HSE06 gives the radium cerium uranium oxide Ra2CeUO6 (Fm-3m) a calculated direct gap E_g^dir of 2.72 eV.